First-principles data

1. Al$_3$CrGa (No. 166): SCAN (remark: doubtful: the cell and its end members may not have kept one structure) energy of mixing ΔE$_{mix}$ (reference states: CrGa$_4$ and CrAl$_4$, both in space group Im$\bar{3}$m) -1.812 meV/atom